Computed values

Ni4Be3Si in R-3m by DFT-r2SCAN → cell volume (hexagonal axes, 24 atoms) 222.7 Å³, volume per atom 9.280 Å³
VO2F in P1 by DFT-r2SCAN → cell volume (Z = 6) 293.8 Å³
MnNiF4 in Cmmm by LDA+U (remark: not the ground state) → cell volume (12 atoms) 135.4 Å³, volume per atom 11.28 Å³
C40 TaSi2 by DFT-PBEsol → cell volume 128.7 Å³, number of atoms in the cell 9
NbPtS2Se2 in P-6m2 by r2SCAN+D3(BJ) → cell volume (Z = 1) 120.0 Å³
PbZn(BO3)Br in P3 by DFT-r2SCAN → cell volume 137.7 Å³, number of atoms in the cell 7
TiNb2B6 in P6/mmm by DFT-r2SCAN → cell volume (Z = 1) 81.00 Å³
Sr2ZrSnO6 in Fm-3m by SevenNet-l3i5 (machine-learned potential) → cell volume (40 atoms) 573.0 Å³
CaReF6 in R-3 by PET-OMat-S (machine-learned potential) → cell volume (hexagonal axes, 24 atoms) 457.0 Å³
ordered Ga0.6Al0.4P0.6As0.4 in R3m by DFT-PBEsol → cell volume (hexagonal axes) 636.4 Å³, number of atoms in the cell 30, volume per atom 21.21 Å³
BaAu12Ga6 in R-3m by DFT-r2SCAN → cell volume (hexagonal axes, 57 atoms) 1107 Å³
V7N6 in R-3 by DFT-r2SCAN → cell volume (hexagonal axes, 39 atoms) 352.2 Å³
Sr2CdO3 in I4/mmm by DFT-r2SCAN → cell volume (12 atoms) 191.0 Å³
CsPb4LaF12 in C2/m by DFT-r2SCAN → cell volume 654.8 Å³, number of atoms in the cell 36
Gd2Pt in Pnma by DFT-r2SCAN → cell volume (12 atoms) 308.5 Å³
RbH in P63/mmc by DFT-PBE → cell volume (Z = 2) 132.2 Å³
ThCl2F2 in Cmcm by r2SCAN+rVV10 → cell volume (20 atoms) 381.0 Å³
RbBa2HfTaO7 in P4/mmm by DFT-r2SCAN → cell volume 375.8 Å³, number of atoms in the cell 24
Nb2WSi2 in P4/mbm by HISS+SOC → cell volume (Z = 2) 149.9 Å³, volume per atom 14.99 Å³
TiAl3-type Pd3In by optB88-vdW → cell volume 131.2 Å³, number of formula units Z 2
ordered Hf0.5Ti0.5Si0.5Ge0.5 in Pmmm by PET-OMAD-S (machine-learned potential) → cell volume 65.38 Å³, number of atoms in the cell 4, volume per atom 16.35 Å³
cubic ReO3 in Pm-3m by MS1 → cell volume 53.51 Å³, number of formula units Z 1
SrMgIn6 in Fm-3m by DFT-r2SCAN → cell volume (Z = 4) 840.0 Å³
ordered Mg0.5Cd0.25Zn0.25S in I-42m by DFT-r2SCAN → cell volume 358.4 Å³, number of atoms in the cell 16
In3Ga3PAs5 in R3 by DFT-HSE06 → cell volume (hexagonal axes, Z = 3) 905.1 Å³
Mn2Co3PtNi2 in Cmmm by DFT-r2SCAN → cell volume (16 atoms) 195.2 Å³, volume per atom 12.20 Å³
MgNb2B6 in P6/mmm by DFT-r2SCAN → cell volume 84.33 Å³, number of formula units Z 1
YLuAl2O6 in P-3m1 by MACE-MPA-0 (machine-learned potential) → cell volume 117.3 Å³, number of atoms in the cell 10
MgHfP2 in R-3m by DFT-r2SCAN → cell volume (hexagonal axes) 224.9 Å³, number of atoms in the cell 12
Mo3ReS6Se2 in Cm by rVV10 → cell volume (24 atoms) 459.9 Å³
Ca2CuS3 in P-6 by DFT-PBE → cell volume (Z = 1) 165.9 Å³
Mg3ZnSe4 in R-3m by DFT-r2SCAN → cell volume (hexagonal axes) 481.6 Å³, number of formula units Z 3, volume per atom 20.07 Å³